formula, symmetry, case, functional, result
LiCuMnO4, Imma, -, r2SCAN+U, m(Cu) -0.98 Bohr magnetons; m(Mn) 2.66 Bohr magnetons
Sn3GeS2Se6, P3m1, +0.8% biaxial strain in the (0001) plane, r2SCANh, theoretical band gap 0.8 eV
Ba3ScMo2O9, Cm, -, r2SCAN+U, mh* (∥ b) 0.68 m0; hole effective mass along c 5.7 m0
Zr3Pd3Sb4, "I-43d, #220", -, r²SCAN, theoretical Eg^dir 0.96 eV; bandgap calculated with spin–orbit coupling (SOC) 0.63 eV
SrAgSn, "P6_3/mmc, #194", -, GGA-PBEsol, E_form -0.5 eV/atom
W2V2STe7, "P3m1, #156", biaxially strained by -2% in the (0001) plane, r2SCAN+rVV10, (0001) out-of-plane strain 0.949 %
C12H14N2NiO4, C2/c, -, r2SCAN+rVV10, elastic constant C11 54.3 GPa; elastic constant C12 40.2 GPa; elastic constant C13 35.4 GPa; elastic constant C22 46.7 GPa; elastic constant C23 33.9 GPa; elastic constant C33 42.7 GPa
Rb3GdI4Br2, C2, -, HSE, theoretical Eg^dir 4.55 eV; bandgap calculated with spin–orbit coupling (SOC) 4.12 eV
Ge2S3, R-3, -, rVV10, lowest zone-center optical phonon frequency (negative if imaginary) 72.25 cm^-1
CaCu(AsO4)(OH), P212121, -, r²SCAN, average self-force constant of Ca 106 N/m; average self-force constant of Cu 231 N/m; average self-force constant of H 240 N/m; average self-force constant of As 763 N/m; average self-force constant of O 276 N/m
InAlO3, "P6_3/mmc, #194", "Cl_O center, 4f site at (1/3, 2/3, 0.09), at the chemical potential limit minimizing the defect formation energy", r2SCAN with HSE06 band edges, formation energy ΔEf with the Fermi level at the center of the bandgap 2.10 eV
ZrGe2/ZnTe(001) stack, -, -, r²SCAN, interface energy per unit area 0.44 J/m2